| compound | space group | case | theory | result |
|---|---|---|---|---|
| CaGeAs2 | I-42d | (110) surface | r2SCAN | surface energy 0.54 J/m² |
| AcCuPuO6 | C2 | - | r²SCAN+U | distance to the convex hull 40 meV/atom; mass per unit volume 7.75 g/cm^3; formation energy E_f calculated with spin–orbit coupling (SOC) -2.568 eV/atom |